{"compound": "PdPt₂AsTe", "space_group": "No. 11", "method": "DFT-r2SCAN", "unit cell volume [Å³]": 193.4, "number of formula units Z": 2}
{"compound": "Nb3NiMo4", "space_group": "P4/mmm", "method": "HSEsol", "cell volume V (Z = 1) [Å³]": 122.4}
{"compound": "NbSn₂S₄Se₂", "space_group": "No. 12", "method": "r²SCAN+D3(BJ)", "unit-cell volume [Å³]": 421.6, "number of formula units Z": 2}
{"compound": "Si3Ge", "space_group": "P-4m2", "method": "GFN1-xTB (tight binding)", "unit cell volume [Å³]": 90.24, "number of atoms in the cell": 4}
{"compound": "K₂BrClF₂", "space_group": "No. 107", "method": "r²SCAN0", "conventional cell volume (12 atoms) [Å³]": 273.9}
{"compound": "Sn₂CGe", "space_group": "No. 115", "method": "DFT (LDA)", "volume of the conventional unit cell [Å³]": 82.57, "number of formula units Z": 1}
{"compound": "Zr₂GeSi₃", "space_group": "No. 12", "method": "DFT-PBE", "unit cell volume [Å³]": 412.9, "number of formula units Z": 4}
{"compound": "BTe", "space_group": "C2/m", "method": "DFT-r2SCAN", "unit cell volume [Å³]": 538.1, "number of atoms in the cell": 24, "volume per atom [Å³]": 22.42}
{"compound": "LuNbCo4", "space_group": "F-43m", "method": "MACE-MPA-0 (machine-learned potential)", "unit cell volume [Å³]": 331.6, "number of atoms in the cell": 24, "volume per atom [Å³]": 13.82}
{"compound": "AuCuAl₂", "space_group": "No. 10", "method": "PET-OMAD-S (machine-learned potential)", "volume of the conventional unit cell [Å³]": 59.10, "number of formula units Z": 1, "volume per atom [Å³]": 14.77}
{"compound": "HfSnS₄", "space_group": "No. 65", "method": "CHGNet 0.3.0 (machine-learned potential)", "conventional cell volume [Å³]": 279.8, "number of formula units Z": 2, "volume per atom [Å³]": 23.32}
{"compound": "double perovskite Ba₂MnWO₆", "method": "AM05", "remark": "not the ground state", "conventional cell volume (Z = 4) [Å³]": 545.6}
{"compound": "ZrSi₆", "space_group": "No. 51", "method": "DFT-r2SCAN", "cell volume V (Z = 2) [Å³]": 250.6}
{"compound": "PbCd₂ZnSe₄", "space_group": "No. 156", "method": "PET-OMAD-S (machine-learned potential)", "volume of the unit cell [Å³]": 229.7, "number of formula units Z": 1}
{"compound": "Na₃In", "space_group": "No. 225", "method": "DFT-PBE", "conventional cell volume [Å³]": 479.3, "number of atoms in the cell": 16}
{"compound": "BaLi3", "space_group": "Pmmm", "method": "DFT-r2SCAN", "conventional cell volume (Z = 1) [Å³]": 128.5}
{"compound": "CaUS₃", "space_group": "No. 62", "method": "DFT-r2SCAN", "volume of the unit cell [Å³]": 459.2, "number of formula units Z": 4, "volume per atom [Å³]": 22.96}
{"compound": "Ti₂CN", "space_group": "No. 123", "method": "DFT-r2SCAN", "unit cell volume (4 atoms) [Å³]": 39.32}
{"compound": "Pb₂BiI", "space_group": "No. 166", "method": "CAM-B3LYP", "remark": "doubtful: it relaxed to a cell whose proportions differ from the given one's by over 8%", "cell volume (hexagonal axes) [Å³]": 442.9, "number of formula units Z": 3}
{"compound": "Ba₅In₆", "space_group": "No. 187", "method": "DFT-r2SCAN", "volume of the conventional unit cell (Z = 1) [Å³]": 408.1}
{"compound": "LiBrF₆", "space_group": "No. 166", "method": "SevenNet-l3i5 (machine-learned potential)", "unit cell volume (hexagonal axes) [Å³]": 375.1, "number of formula units Z": 3}
{"compound": "HfTaCu", "space_group": "P4/nmm", "method": "DFT-PBEsol", "unit-cell volume [Å³]": 102.1, "number of atoms in the cell": 6}
{"compound": "Ta₃Nb", "space_group": "No. 63", "method": "DFT-r2SCAN", "unit cell volume [Å³]": 289.3, "number of formula units Z": 4}
{"compound": "C₄H₁₁NO₂", "space_group": "No. 14", "method": "rVV10", "cell volume V (72 atoms) [Å³]": 547.4}
{"compound": "Cs₂Cu₂TiGeS₆", "space_group": "No. 5", "method": "r²SCAN+rVV10", "unit-cell volume [Å³]": 616.8, "number of formula units Z": 2, "volume per atom [Å³]": 25.70}
{"compound": "LiMg₄GaO₆", "space_group": "No. 69", "method": "DFT-HSE06", "cell volume V (Z = 8) [Å³]": 872.6, "volume per atom [Å³]": 9.090}
{"compound": "Pd₁₂Cu₃Al", "space_group": "No. 123", "method": "DFT-r2SCAN", "cell volume (Z = 1) [Å³]": 227.5, "volume per atom [Å³]": 14.22}
{"compound": "ZnTiO₃", "space_group": "No. 36", "method": "DFT-r2SCAN", "cell volume [Å³]": 210.9, "number of formula units Z": 4, "volume per atom [Å³]": 10.54}
{"compound": "Bi₂WO₇", "space_group": "No. 9", "method": "r²SCAN+rVV10", "unit cell volume [Å³]": 621.6, "number of formula units Z": 4}
{"compound": "Ni₂FeSbO₆", "space_group": "No. 146", "method": "DFT-HSE06", "cell volume (hexagonal axes) [Å³]": 314.4, "number of formula units Z": 3}
{"compound": "rhombohedral GeSe", "space_group": "No. 160", "method": "SevenNet-0 (machine-learned potential)", "unit cell volume (hexagonal axes, 6 atoms) [Å³]": 147.0}
{"compound": "MgBe₂V₂O₈", "space_group": "No. 147", "method": "DFT-r2SCAN", "unit-cell volume (Z = 1) [Å³]": 143.7, "volume per atom [Å³]": 11.05}